NiZn2Al6 in #189 / DFT (LDA) / unit-cell volume (Z = 1): 131.3 Å³
RbVI6 in #12 / DFT-PBEsol / unit-cell volume: 633.4 Å³ / number of atoms in the cell: 16
Tl2TbErSe4 in #10 / r²SCAN+rVV10 / unit-cell volume: 226.2 Å³ / number of formula units Z: 1
ZrSiC2 in R3m / DFT-r2SCAN / unit-cell volume (hexagonal axes): 169.3 Å³ / number of atoms in the cell: 12